According to DFT-r2SCAN, Sr2ZnGa4Al3 intermetallic [P-4m2, no. 115] has an energy of formation of -0.41 eV per atom.

According to r2SCAN+rVV10, Eu(H2SO4)2(HSO4)2 [P-1, no. 2] has a distance to the next valence band of its spin of 0.01 eV.